DFT (PBEsol) gives CaCuO2 (P4/mmm) (ε_biax = +1% in the (100) plane) a DOS within ~0.2 eV of EF of 0.176 states/eV per atom, a mean magnitude of the group velocity on the Fermi surface of 6.687 10⁵ m/s, a free-carrier plasma energy averaged over all directions of 4.326 eV, a ρ × λ (directional average) of 18.47 10⁻¹⁶ Ω m², an E_strain of 1.642 meV per atom and a mean in-plane stress σ∥ (positive = tensile) of 2.202 GPa.

r2SCAN meta-GGA gives AlB2-type titanium diboride (P6/mmm) (ε_biax = +2% in the (0001) plane) a DOS within ~0.2 eV of EF of 0.126 states/eV per atom, a free-carrier plasma energy averaged over all directions of 3.343 eV, an ab-plane unscreened plasma frequency of 3.378 eV, a ρ × λ (directional average) of 26.64 10⁻¹⁶ Ω m², a resistivity–mean free path product in the basal plane of 26.00 10⁻¹⁶ Ω m² and a ρλ along the c-axis of 28.00 10⁻¹⁶ Ω m².

DFT (PBEsol) predicts that NbMoCN (P3m1) has a DOS within ~0.2 eV of EF of 0.294 states/eV per atom, a mean magnitude of the group velocity on the Fermi surface of 3.430 10⁵ m/s, a GH of 209.9 GPa, an E_Hill of 522.5 GPa, an elastic constant C11 of 528.7 GPa and an elastic constant C12 of 238.3 GPa.

DFT (PBE) gives 4H-metallic silver (P63/mmc) (initial space group P63/mmc) a DOS within ~0.2 eV of EF of 0.283 states/eV per atom.

DFT (PBEsol) gives the (110) surface of MnFe2Ni3 (Pmmm) (4.0 Å film) a DOS within ~0.2 eV of EF of 0.879 states/eV per atom, a spin polarisation near the Fermi level of -56.13 % and a largest on-site spin moment of 3.562 Bohr magnetons.

DFT (PBEsol) gives B2 MgY (Pm-3m) a DOS within ~0.2 eV of EF of 1.240 states/eV per atom, a mean magnitude of the group velocity on the Fermi surface of 2.918 10⁵ m/s, a free-carrier plasma energy averaged over all directions of 3.781 eV and a ρ × λ (directional average) of 11.27 10⁻¹⁶ Ω m².

DFT-LDA predicts that nickeline (nickel monoarsenide) (P63/mmc) (biaxially strained by +2% in the (11-20) plane, cell otherwise fixed) has a DOS within ~0.2 eV of EF of 0.584 states/eV per atom, a mean magnitude of the group velocity on the Fermi surface of 5.549 10⁵ m/s, an E_strain of 12.30 meV per atom and a mean in-plane stress σ∥ (positive = tensile) of 6.830 GPa.

DFT (PBE) predicts that TiTa2C3 (P-3m1) (cell parameters taken from ZrTa2C3) has a DOS within ~0.2 eV of EF of 0.331 states/eV per atom.

r2SCAN+rVV10 gives GaInAs2 (R-3m) a DOS within ~0.2 eV of EF of 0.540 states/eV per atom and a mean magnitude of the group velocity on the Fermi surface of 7.740 10⁵ m/s.

DFT (PBEsol) gives rhombohedral elemental antimony (R-3m) (ε_biax = -2% in the (10-10) plane) (remark: doubtful) a DOS within ~0.2 eV of EF of 0.109 states/eV per atom and a ρ × λ (directional average) of 48.52 10⁻¹⁶ Ω m².

LDA+SOC gives VNbC (P3m1) (cell parameters taken from TaNbC) a DOS within ~0.2 eV of EF of 0.713 states/eV per atom.

WC predicts that CoCuAl2 (Fm-3m) (cell parameters taken from RhCuAl2) has a DOS within ~0.2 eV of EF of 0.559 states/eV per atom, a mean magnitude of the group velocity on the Fermi surface of 5.244 10⁵ m/s and a largest on-site spin moment of 0.002 Bohr magnetons.

DFT-LDA gives fluorite-type PtGa2 (ε_biax = +2% in the (110) plane) a DOS within ~0.2 eV of EF of 0.386 states/eV per atom, a mean magnitude of the group velocity on the Fermi surface of 10.16 10⁵ m/s and a mean in-plane stress σ∥ (positive = tensile) of 1.892 GPa.

LDA (VWN) predicts that CsCl-type TiRu (at 9 GPa) has a DOS within ~0.2 eV of EF of 0.273 states/eV per atom and a mean magnitude of the group velocity on the Fermi surface of 6.986 10⁵ m/s.

r2SCAN meta-GGA predicts that L12 YPt3 (ε_biax = -1% in the (001) plane) has a DOS within ~0.2 eV of EF of 0.663 states/eV per atom, a mean magnitude of the group velocity on the Fermi surface of 4.255 10⁵ m/s, a free-carrier plasma energy averaged over all directions of 5.036 eV, an ab-plane unscreened plasma frequency of 5.064 eV, a c-axis Drude plasma frequency of 4.979 eV and a ρ × λ (directional average) of 10.82 10⁻¹⁶ Ω m².

DFT (PBE) predicts that CsCl-type RuSi (Pm-3m) (remark: doubtful) has a DOS within ~0.2 eV of EF of 0.116 states/eV per atom.